DFT results

- Sc$_{4}$SnBiTe$_{2}$ (space group P2/m): r²SCAN+rVV10 average Sc Bader charge 1.54 e, average Sn Bader charge -1.79 e, average Bi Bader charge -1.58 e, average Te Bader charge -1.40 e
- HfNbSnC (space group P63mc): DFT (r2SCAN) average Hf Bader charge 1.61 e, average Nb Bader charge 1.26 e, average Sn Bader charge -0.82 e, average C Bader charge -2.06 e
- Y$_{3}$GaSi (space group Cmmm): DFT (r2SCAN) average Y Bader charge 1.26 e, average Ga Bader charge -1.89 e, average Si Bader charge -1.91 e
- HfNb (space group P2$_{1}$/m): DFT (r2SCAN) average Hf Bader charge 0.48 e, average Nb Bader charge -0.48 e
- La$_{2}$RuC$_{4}$ (space group Ibam): DFT (r2SCAN) average La Bader charge 1.74 e, average Ru Bader charge 0.31 e, average C Bader charge -0.95 e
- Cu$_{7}$Ag (space group Pmmm): DFT (r2SCAN) average Cu Bader charge 0.02 e, average Ag Bader charge -0.13 e
- C$_{12}$H$_{10}$CoKN$_{10}$ (space group C2/c): r²SCAN+rVV10 average K Bader charge 0.89 e, average Co Bader charge 1.01 e, average C Bader charge 0.76 e, average N Bader charge -1.41 e, average H Bader charge 0.31 e
- YRh$_{4}$In (space group F$\bar{4}$3m): DFT (r2SCAN) average Y Bader charge 1.71 e, average Rh Bader charge -0.56 e, average In Bader charge 0.51 e
- Ca$_{2}$Pd$_{5}$Zn$_{2}$Ga (space group P4/mbm): DFT (r2SCAN) average Ca Bader charge 1.38 e, average Pd Bader charge -0.69 e, average Zn Bader charge 0.16 e, average Ga Bader charge 0.37 e
- Sc$_{4}$Pt$_{3}$Au (space group R$\bar{3}$m): DFT (r2SCAN) average Sc Bader charge 1.68 e, average Pt Bader charge -1.76 e, average Au Bader charge -1.45 e
- YCoRhSi$_{2}$ (space group I$\bar{4}$m2): DFT (r2SCAN) average Y Bader charge 1.75 e, average Co Bader charge -0.41 e, average Rh Bader charge -1.41 e, average Si Bader charge 0.04 e
- ZrPdZn$_{2}$ (space group P2$_{1}$/m): DFT (r2SCAN) average Zr Bader charge 1.56 e, average Pd Bader charge -1.20 e, average Zn Bader charge -0.18 e